First-principles data

When rock-salt gallium monophosphide (Fm-3m) is calculated with GGA-PBEsol, the conventional cell volume (8 atoms) is 131.8 Å³.